Simulation summary

- Ag2Al in Cmmm: DFT-r2SCAN lowest zone-centre optic mode frequency (negative when imaginary) 70.54 cm⁻¹
- MgNiCuSn in F-43m: HSE03 lowest zone-centre optic mode frequency (negative when imaginary) 101.1 cm⁻¹
- TlAsO3 in R-3: DFT-HSE06 theoretical minimum direct band gap 3.82 eV
- monoclinic HfO2 in P21/c, Al on Hf's site next to Y on Hf's site: DFT-r2SCAN (remark: the host may rearrange around Al_Hf–Y_Hf(0)) metastable (0/1-) acceptor level above the valence band 0.62 eV
- Fe₃Ni₆Ge in P2₁/m: DFT-r2SCAN magnetisation μ_0M 1.25 T, spin polarization at the Fermi level -53 %
- InGa₂AlSb₄ in Cm: DFT-r2SCAN effective mass of electrons 0.04 mₑ
- InMgTiCl₆ in P312: PBEsol+U+SOC largest local magnetic moment (spin contribution) 0.863 μB, largest magnitude of the atomic orbital moment μ_L 0.044 μB
- PdPt₇Si₂ in I4/mmm: DFT-r2SCAN (remark: metallic, and in good metals electrons carry most of the heat) B/G 3.24, longitudinal acoustic velocity 4.45 km s⁻¹, v_t 2.08 km s⁻¹, Debye sound velocity v_D 2.34 km s⁻¹, Debye temperature T_D 281 K, κ_ph,min 0.78 W m⁻¹ K⁻¹
- Sc₂Nb₃Ge₄ in Pnma, (100)-oriented surface, terminated by 2 Sc over Ge: DFT-r2SCAN mean in-plane tensile surface stress 1.3 N/m
- WPd₁₂Sn₃ in P4/mmm, neutral vacant Pd site (site 5 of 5), 32-atom cell, from the pure elements: DFT-HSE06 (remark: doubtful: it includes the strain energy of another functional's geometry) ΔE_f 1.39 eV
- Sc₄Pd₂AgGa in R-3m: DFT-r2SCAN absorption cross section per unit volume of a small sphere in water from 400 to 700 nm 24 μm²/μm³, absorption cross section per unit volume of a small sphere in water from 700 to 1350 nm 10 μm²/μm³
- Mn₆FeCo₅ in Immm: DFT-r2SCAN bulk elastic modulus 171 GPa